DFT results

When In4(P2S6)3 (P21/c) is calculated with RPBE (remark: it relaxed far from the starting structure), the conventional cell volume is 1704 Å³, the number of atoms in the cell is 56 and the volume per atom is 30.42 Å³.
When tetragonal TaAgF6 (P42/mcm, tetragonal) is calculated with SevenNet-0 (machine-learned potential), the conventional cell volume (Z = 2) is 251.1 Å³.
We ran PBE+D3(BJ) on trigonal Sn2VS6 (P-3m1, trigonal) and found that its conventional cell volume (9 atoms) is 185.1 Å³ and its volume per atom is 20.57 Å³.
When orthorhombic Ni4YSi (Cmmm, orthorhombic) is calculated with r2SCAN, the conventional cell volume (Z = 2) is 159.6 Å³.
When tetragonal LuOCl (P4/nmm, tetragonal) is calculated with rev-vdW-DF2, the conventional cell volume (6 atoms) is 95.94 Å³.
We ran PBEsol on rhombohedral AgAuCuLa (R3m, rhombohedral) and found that its conventional cell volume (hexagonal axes) is 251.3 Å³ and its number of formula units Z is 3.
We ran r2SCAN+rVV10 on orthorhombic Au2BaP4 (Fddd, orthorhombic) and found that its conventional cell volume (56 atoms) is 1268 Å³.
When tetragonal PdMoZr2 (P4/mmm, tetragonal) is calculated with HISS, the conventional cell volume (Z = 1) is 74.04 Å³.
When orthorhombic Y4BSe3 (Cmmm, orthorhombic) is calculated with HSEsol, the conventional cell volume is 356.3 Å³ and the number of atoms in the cell is 16.
When rhombohedral Hg4Se3Te (R3m, rhombohedral) is calculated with PET-MAD-S 1.6 (machine-learned potential), the conventional cell volume (hexagonal axes) is 748.4 Å³, the number of formula units Z is 3 and the volume per atom is 31.18 Å³.
When GeSiCSn (P3m1) is calculated with PET-OMAD-S (machine-learned potential), the conventional cell volume (Z = 1) is 73.27 Å³.
We ran vdW-DF on Zn2SnO4 (I-42m) and found that its conventional cell volume is 211.4 Å³ and its number of formula units Z is 2.
When tetragonal GaAgS2 is calculated with r2SCAN, the conventional cell volume (16 atoms) is 344.0 Å³.
We ran optB88-vdW on tetragonal CuHfSc2 (P4/mmm, tetragonal) and found that its conventional cell volume (Z = 1) is 79.21 Å³.
When orthorhombic ReFeF7 (Pmmm, orthorhombic) is calculated with r2SCAN+U+rVV10, the conventional cell volume is 119.0 Å³ and the number of atoms in the cell is 9.
We ran rVV10 on ScIn2SbTe6 (Pm) and found that its conventional cell volume is 352.5 Å³ and its number of atoms in the cell is 10.
When tetragonal ordered Ta0.5Nb0.5Ru3 (P4/mmm, tetragonal) is calculated with PBEsol, the conventional cell volume is 114.4 Å³, the number of atoms in the cell is 8 and the volume per atom is 14.29 Å³.
When monoclinic Cd2SiGeP2Bi2 (C2, monoclinic) is calculated with r2SCAN, the conventional cell volume is 436.9 Å³, the number of formula units Z is 2 and the volume per atom is 27.30 Å³.
We ran PET-OMat-S (machine-learned potential) on Cs2NaSmCl6 (Fm-3m) and found that its conventional cell volume (40 atoms) is 1335 Å³.
We ran PBEsol on CdHg2ZnS4 (Ama2) and found that its conventional cell volume (32 atoms) is 756.5 Å³ and its volume per atom is 23.64 Å³.
We ran r2SCAN on hexagonal Y2O3 (P-3m1, trigonal) and found that its conventional cell volume is 67.65 Å³ and its number of formula units Z is 1.
When monoclinic Al5Ga4Zn (P2/m, monoclinic) is calculated with PET-OMat-S (machine-learned potential), the conventional cell volume is 172.1 Å³ and the number of atoms in the cell is 10.
We ran sX-LDA on orthorhombic PbSeS (Pmn21, orthorhombic) and found that its conventional cell volume (6 atoms) is 171.5 Å³ and its volume per atom is 28.59 Å³.
We ran r2SCAN on thiospinel Rh2NiS4 and found that its conventional cell volume (56 atoms) is 910.0 Å³.
When Mg3Si2S6 (P-31c) is calculated with HSE06, the conventional cell volume is 438.5 Å³, the number of atoms in the cell is 22 and the volume per atom is 19.93 Å³.
We ran PBE+U on monoclinic CuMn2Sr2O5 (C2/m, monoclinic) and found that its conventional cell volume is 274.4 Å³ and its number of atoms in the cell is 20.
When Hf2AlB6 (P6/mmm) is calculated with TM, the conventional cell volume is 83.56 Å³ and the number of atoms in the cell is 9.
When Zn2OsCl8 (P-1) is calculated with r2SCAN+rVV10, the conventional cell volume (11 atoms) is 252.0 Å³.
We ran r2SCAN on rhombohedral Mo3Ti2 (R-3m, rhombohedral) and found that its conventional cell volume (hexagonal axes) is 235.9 Å³, its number of atoms in the cell is 15 and its volume per atom is 15.73 Å³.
We ran PBE on tetragonal ZrZn4Sb2As2 (P4/mmm, tetragonal) and found that its conventional cell volume (Z = 1) is 206.5 Å³.
We ran SevenNet-l3i5 (machine-learned potential) on orthorhombic WV2MnO8 (Cmmm, orthorhombic) and found that its conventional cell volume (Z = 2) is 268.3 Å³ and its volume per atom is 11.18 Å³.
We ran r2SCAN on rhombohedral Ti9MgSc8B36 (R-3m, rhombohedral) and found that its conventional cell volume (hexagonal axes) is 1495 Å³ and its number of atoms in the cell is 162.